DFT results

## CsMnCl3 (R-3m)
DFT (r2SCAN) results
unit-cell volume (hexagonal axes): 1257 Å³
number of atoms in the cell: 45

## CoCuAl5 (Cm, No. 8)
DFT (PBE) results
unit-cell volume (Z = 2): 200.6 Å³